DFT results

formula, symmetry, theory, remark, enthalpy of mixing ΔH_mix from the F-43m end members TiNbMoCo and TiNbMoCu [meV atom⁻¹]
tetragonal Ti2Nb2Mo2CoCu, P-4m2, HISS, doubtful: it includes the strain energy of another functional's geometry, -94.26